{"compound": "LiCa3OsO6", "space_group": "R-3c", "method": "DFT-r2SCAN", "root-mean-square displacement of oxygen along the c axis at 298 K [Å]": 0.090, "u_rms,⊥c(O, 298 K) [Å]": 0.093}
{"compound": "Na4BiIn3S8", "space_group": "R-3m", "method": "DFT-r2SCAN", "root-mean-square displacement of sodium along the c axis at 298 K [Å]": 0.127, "u_rms,⊥c(Na, 298 K) [Å]": 0.139, "root-mean-square displacement of bismuth along the c axis at 298 K [Å]": 0.102, "u_rms,⊥c(Bi, 298 K) [Å]": 0.086, "root-mean-square displacement of indium along the c axis at 298 K [Å]": 0.109, "u_rms,⊥c(In, 298 K) [Å]": 0.091}
{"compound": "CaIr2O6", "space_group": "Pnma", "method": "DFT-r2SCAN", "√⟨u_a²⟩ of Ca at 298 K [Å]": 0.082, "u_rms(Ca) along b at 298 K [Å]": 0.072, "root-mean-square displacement of calcium along the c axis at 298 K [Å]": 0.069, "√⟨u_a²⟩ of Ir at 298 K [Å]": 0.052, "u_rms(Ir) along b at 298 K [Å]": 0.051, "root-mean-square displacement of iridium along the c axis at 298 K [Å]": 0.054}
{"compound": "PrRhSn", "space_group": "P-62m", "method": "DFT-r2SCAN", "root-mean-square displacement of praseodymium along the c axis at 298 K [Å]": 0.087, "u_rms,⊥c(Pr, 298 K) [Å]": 0.087, "root-mean-square displacement of rhodium along the c axis at 298 K [Å]": 0.086, "u_rms,⊥c(Rh, 298 K) [Å]": 0.093, "root-mean-square displacement of tin along the c axis at 298 K [Å]": 0.078, "u_rms,⊥c(Sn, 298 K) [Å]": 0.084}
{"compound": "Ti2VC2", "space_group": "C2/m", "method": "DFT-r2SCAN", "√⟨u_a²⟩ of Ti at 298 K [Å]": 0.053, "u_rms(Ti) along b at 298 K [Å]": 0.053, "root-mean-square displacement of titanium along the c axis at 298 K [Å]": 0.054, "√⟨u_a²⟩ of V at 298 K [Å]": 0.056, "u_rms(V) along b at 298 K [Å]": 0.066, "root-mean-square displacement of vanadium along the c axis at 298 K [Å]": 0.055}
{"compound": "TiSnS3", "space_group": "Pnma", "method": "r²SCAN+rVV10", "√⟨u_a²⟩ of S at 298 K [Å]": 0.126, "u_rms(S) along b at 298 K [Å]": 0.091, "root-mean-square displacement of sulfur along the c axis at 298 K [Å]": 0.103}
{"compound": "Ba2MgS3", "space_group": "Pnma", "method": "r²SCAN+rVV10", "√⟨u_a²⟩ of S at 298 K [Å]": 0.101, "u_rms(S) along b at 298 K [Å]": 0.098, "root-mean-square displacement of sulfur along the c axis at 298 K [Å]": 0.101}
{"compound": "Ba2FeScO5", "space_group": "P21/m", "method": "r²SCAN+U", "√⟨u_a²⟩ of Sc at 298 K [Å]": 0.073, "u_rms(Sc) along b at 298 K [Å]": 0.061, "root-mean-square displacement of scandium along the c axis at 298 K [Å]": 0.071, "√⟨u_a²⟩ of O at 298 K [Å]": 0.101, "u_rms(O) along b at 298 K [Å]": 0.102, "root-mean-square displacement of oxygen along the c axis at 298 K [Å]": 0.098}
{"compound": "Ca5Zr3F22", "space_group": "P21212", "method": "DFT-r2SCAN", "√⟨u_a²⟩ of F at 298 K [Å]": 0.102, "u_rms(F) along b at 298 K [Å]": 0.108, "root-mean-square displacement of fluorine along the c axis at 298 K [Å]": 0.111}
{"compound": "CuZnCoF6", "space_group": "C2/c", "method": "r²SCAN+U", "√⟨u_a²⟩ of Co at 298 K [Å]": 0.080, "u_rms(Co) along b at 298 K [Å]": 0.081, "root-mean-square displacement of cobalt along the c axis at 298 K [Å]": 0.103, "√⟨u_a²⟩ of F at 298 K [Å]": 0.101, "u_rms(F) along b at 298 K [Å]": 0.104, "root-mean-square displacement of fluorine along the c axis at 298 K [Å]": 0.108}
{"compound": "Mn2PtS6", "space_group": "C2/m", "method": "r²SCAN+rVV10", "√⟨u_a²⟩ of S at 298 K [Å]": 0.095, "u_rms(S) along b at 298 K [Å]": 0.082, "root-mean-square displacement of sulfur along the c axis at 298 K [Å]": 0.090}
{"compound": "Ba4Ru3O10", "space_group": "Cmce", "method": "DFT-r2SCAN", "√⟨u_a²⟩ of O at 298 K [Å]": 0.096, "u_rms(O) along b at 298 K [Å]": 0.094, "root-mean-square displacement of oxygen along the c axis at 298 K [Å]": 0.100}
{"compound": "Y2FeCrO6", "space_group": "P21/c", "method": "r²SCAN+U", "√⟨u_a²⟩ of Cr at 298 K [Å]": 0.055, "u_rms(Cr) along b at 298 K [Å]": 0.054, "root-mean-square displacement of chromium along the c axis at 298 K [Å]": 0.054, "√⟨u_a²⟩ of O at 298 K [Å]": 0.073, "u_rms(O) along b at 298 K [Å]": 0.071, "root-mean-square displacement of oxygen along the c axis at 298 K [Å]": 0.074}
{"compound": "Ca3La3(BO3)5", "space_group": "P63mc", "method": "DFT-r2SCAN", "root-mean-square displacement of oxygen along the c axis at 298 K [Å]": 0.094, "u_rms,⊥c(O, 298 K) [Å]": 0.087}
{"compound": "Ca3IrN3", "space_group": "Cmcm", "method": "DFT-r2SCAN", "√⟨u_a²⟩ of Ca at 298 K [Å]": 0.079, "u_rms(Ca) along b at 298 K [Å]": 0.086, "root-mean-square displacement of calcium along the c axis at 298 K [Å]": 0.078, "√⟨u_a²⟩ of Ir at 298 K [Å]": 0.062, "u_rms(Ir) along b at 298 K [Å]": 0.063, "root-mean-square displacement of iridium along the c axis at 298 K [Å]": 0.071}
{"compound": "SrCuScS3", "space_group": "Cmcm", "method": "DFT-r2SCAN", "√⟨u_a²⟩ of Sc at 298 K [Å]": 0.082, "u_rms(Sc) along b at 298 K [Å]": 0.093, "root-mean-square displacement of scandium along the c axis at 298 K [Å]": 0.083, "√⟨u_a²⟩ of S at 298 K [Å]": 0.083, "u_rms(S) along b at 298 K [Å]": 0.088, "root-mean-square displacement of sulfur along the c axis at 298 K [Å]": 0.088}
{"compound": "BaSi(PO4)2", "space_group": "C2/m", "method": "DFT-r2SCAN", "√⟨u_a²⟩ of Ba at 298 K [Å]": 0.093, "u_rms(Ba) along b at 298 K [Å]": 0.094, "root-mean-square displacement of barium along the c axis at 298 K [Å]": 0.075, "√⟨u_a²⟩ of Si at 298 K [Å]": 0.062, "u_rms(Si) along b at 298 K [Å]": 0.058, "root-mean-square displacement of silicon along the c axis at 298 K [Å]": 0.068}
{"compound": "Sr2AlO3F", "space_group": "P4/nmm", "method": "DFT-r2SCAN", "root-mean-square displacement of fluorine along the c axis at 298 K [Å]": 0.098, "u_rms,⊥c(F, 298 K) [Å]": 0.122}
{"compound": "BaGd2S4", "space_group": "Pnma", "method": "r²SCAN+rVV10", "√⟨u_a²⟩ of S at 298 K [Å]": 0.096, "u_rms(S) along b at 298 K [Å]": 0.087, "root-mean-square displacement of sulfur along the c axis at 298 K [Å]": 0.094}
{"compound": "Ho2CuB4O10", "space_group": "P21/c", "method": "DFT-r2SCAN", "√⟨u_a²⟩ of B at 298 K [Å]": 0.059, "u_rms(B) along b at 298 K [Å]": 0.062, "root-mean-square displacement of boron along the c axis at 298 K [Å]": 0.058, "√⟨u_a²⟩ of O at 298 K [Å]": 0.063, "u_rms(O) along b at 298 K [Å]": 0.069, "root-mean-square displacement of oxygen along the c axis at 298 K [Å]": 0.063}
{"compound": "alpha-AgSbS2", "space_group": "C2/c", "method": "DFT-r2SCAN", "√⟨u_a²⟩ of S at 298 K [Å]": 0.130, "u_rms(S) along b at 298 K [Å]": 0.154, "root-mean-square displacement of sulfur along the c axis at 298 K [Å]": 0.134}
{"compound": "KEuPdO3", "space_group": "C2/m", "method": "DFT-r2SCAN", "√⟨u_a²⟩ of K at 298 K [Å]": 0.102, "u_rms(K) along b at 298 K [Å]": 0.125, "root-mean-square displacement of potassium along the c axis at 298 K [Å]": 0.106, "√⟨u_a²⟩ of Eu at 298 K [Å]": 0.064, "u_rms(Eu) along b at 298 K [Å]": 0.072, "root-mean-square displacement of europium along the c axis at 298 K [Å]": 0.091}
{"compound": "Pd2CrO6", "space_group": "P-1", "method": "r²SCAN+rVV10", "√⟨u_a²⟩ of Pd at 298 K [Å]": 0.054, "u_rms(Pd) along b at 298 K [Å]": 0.081, "root-mean-square displacement of palladium along the c axis at 298 K [Å]": 0.073, "√⟨u_a²⟩ of Cr at 298 K [Å]": 0.064, "u_rms(Cr) along b at 298 K [Å]": 0.115, "root-mean-square displacement of chromium along the c axis at 298 K [Å]": 0.106}
{"compound": "Bi2W3O10(TeO3)2", "space_group": "C2/c", "method": "DFT-r2SCAN", "√⟨u_a²⟩ of Bi at 298 K [Å]": 0.091, "u_rms(Bi) along b at 298 K [Å]": 0.097, "root-mean-square displacement of bismuth along the c axis at 298 K [Å]": 0.085, "√⟨u_a²⟩ of W at 298 K [Å]": 0.076, "u_rms(W) along b at 298 K [Å]": 0.067, "root-mean-square displacement of tungsten along the c axis at 298 K [Å]": 0.074}
{"compound": "InGa7O12", "space_group": "P-1", "method": "DFT-r2SCAN", "√⟨u_a²⟩ of In at 298 K [Å]": 0.062, "u_rms(In) along b at 298 K [Å]": 0.065, "root-mean-square displacement of indium along the c axis at 298 K [Å]": 0.065, "√⟨u_a²⟩ of Ga at 298 K [Å]": 0.066, "u_rms(Ga) along b at 298 K [Å]": 0.066, "root-mean-square displacement of gallium along the c axis at 298 K [Å]": 0.063}
{"compound": "K3I2Br", "space_group": "P-3m1", "method": "r²SCAN+rVV10", "root-mean-square displacement of potassium along the c axis at 298 K [Å]": 0.177, "u_rms,⊥c(K, 298 K) [Å]": 0.177, "root-mean-square displacement of iodine along the c axis at 298 K [Å]": 0.173, "u_rms,⊥c(I, 298 K) [Å]": 0.174, "root-mean-square displacement of bromine along the c axis at 298 K [Å]": 0.174, "u_rms,⊥c(Br, 298 K) [Å]": 0.170}
{"compound": "SrTi4(AsO4)6", "space_group": "R-3", "method": "DFT-r2SCAN", "root-mean-square displacement of oxygen along the c axis at 298 K [Å]": 0.117, "u_rms,⊥c(O, 298 K) [Å]": 0.113}
{"compound": "Tb2TiO5", "space_group": "Pnma", "method": "DFT-r2SCAN", "√⟨u_a²⟩ of O at 298 K [Å]": 0.079, "u_rms(O) along b at 298 K [Å]": 0.073, "root-mean-square displacement of oxygen along the c axis at 298 K [Å]": 0.081}
{"compound": "PbGaO(BO3)", "space_group": "Pnma", "method": "DFT-r2SCAN", "√⟨u_a²⟩ of B at 298 K [Å]": 0.085, "u_rms(B) along b at 298 K [Å]": 0.069, "root-mean-square displacement of boron along the c axis at 298 K [Å]": 0.080, "√⟨u_a²⟩ of O at 298 K [Å]": 0.102, "u_rms(O) along b at 298 K [Å]": 0.071, "root-mean-square displacement of oxygen along the c axis at 298 K [Å]": 0.088}
{"compound": "CuCd2InS4", "space_group": "I-42m", "method": "DFT-r2SCAN", "root-mean-square displacement of copper along the c axis at 298 K [Å]": 0.139, "u_rms,⊥c(Cu, 298 K) [Å]": 0.138, "root-mean-square displacement of cadmium along the c axis at 298 K [Å]": 0.121, "u_rms,⊥c(Cd, 298 K) [Å]": 0.126, "root-mean-square displacement of indium along the c axis at 298 K [Å]": 0.107, "u_rms,⊥c(In, 298 K) [Å]": 0.109}
{"compound": "leningradite (PbCu3V2O8Cl2)", "method": "DFT-r2SCAN", "√⟨u_a²⟩ of V at 298 K [Å]": 0.075, "u_rms(V) along b at 298 K [Å]": 0.077, "root-mean-square displacement of vanadium along the c axis at 298 K [Å]": 0.066, "√⟨u_a²⟩ of O at 298 K [Å]": 0.096, "u_rms(O) along b at 298 K [Å]": 0.104, "root-mean-square displacement of oxygen along the c axis at 298 K [Å]": 0.093}
{"compound": "KGdS2", "space_group": "R-3m", "method": "r²SCAN+rVV10", "root-mean-square displacement of potassium along the c axis at 298 K [Å]": 0.108, "u_rms,⊥c(K, 298 K) [Å]": 0.122, "root-mean-square displacement of gadolinium along the c axis at 298 K [Å]": 0.094, "u_rms,⊥c(Gd, 298 K) [Å]": 0.077, "root-mean-square displacement of sulfur along the c axis at 298 K [Å]": 0.092, "u_rms,⊥c(S, 298 K) [Å]": 0.088}